First-principles data

GGA-PBE run on rock-salt NbC (space group Fm-3m, cubic), at a pressure of 7.5 GPa finished: density of states within about 0.2 eV of the Fermi energy = 0.362 states/eV per atom, average Fermi velocity = 8.188 10⁵ m/s, G_H = 216.4 GPa, Young's modulus E in the Hill approximation = 533.8 GPa, elastic stiffness constant C11 = 734.4 GPa, elastic stiffness constant C12 = 132.5 GPa [lab value: NbC (B1, Fm-3m) at ambient pressure: shear modulus 188 GPa (300 K); NbC (Fm-3m) at ambient pressure: Young's modulus 580 GPa; NbC (rock salt, Fm-3m) at ambient pressure: C11 620 GPa (single crystal), C12 200 GPa (single crystal)]